With r²SCAN+rVV10, we obtain for Sb₅SeY₆ in C2/m a states at Fermi level with spin-orbit coupling of 0.19 per eV per atom. Calculations on Al₂Ir₂Mg in P4/mbm with DFT (r2SCAN) yield a states at Fermi level with spin-orbit coupling of 0.27 per eV per atom and a cohesive energy with spin-orbit coupling of 5.12 eV/atom. With r²SCAN+rVV10, we obtain for Ag₂HgS₂SnTe₂ in Fmm2 a states at Fermi level with spin-orbit coupling of 0.00 per eV per atom. With DFT (r2SCAN), we obtain for HfPt₆Sc₅ in Immm a states at Fermi level with spin-orbit coupling of 0.61 per eV per atom and a cohesive energy with spin-orbit coupling of 5.98 eV/atom. Calculations on AuIn₃Sc₆ in P2₁/m with DFT (r2SCAN) yield a states at Fermi level with spin-orbit coupling of 0.55 per eV per atom. With r²SCAN+rVV10, we obtain for F₂I₂Ir in Cmmm a states at Fermi level with spin-orbit coupling of 0.29 per eV per atom. Calculations on TaFe2Pd9 in P4/mmm with DFT (r2SCAN) yield a states at Fermi level with spin-orbit coupling of 0.26 per eV per atom. Calculations on InIr₂Sc₆ in Immm with DFT (r2SCAN) yield a states at Fermi level with spin-orbit coupling of 0.98 per eV per atom. Calculations on Al₁₆Ir₇Nb₆ in Fm3̄m with DFT (r2SCAN) yield a states at Fermi level with spin-orbit coupling of 0.37 per eV per atom and a cohesive energy with spin-orbit coupling of 5.64 eV/atom. Calculations on Hf₂Rh₂Zr₇ in C2/m with DFT (r2SCAN) yield a states at Fermi level with spin-orbit coupling of 1.20 per eV per atom and a cohesive energy with spin-orbit coupling of 5.84 eV/atom. Calculations on AlIr₂LaZr in I4̄m2 with DFT (r2SCAN) yield a states at Fermi level with spin-orbit coupling of 0.74 per eV per atom and a cohesive energy with spin-orbit coupling of 6.08 eV/atom. With r²SCAN+rVV10, we obtain for La4Si4I3 in C2/m a states at Fermi level with spin-orbit coupling of 0.26 per eV per atom. With DFT (r2SCAN), we obtain for Ag₂CuPt in R3m a states at Fermi level with spin-orbit coupling of 0.34 per eV per atom.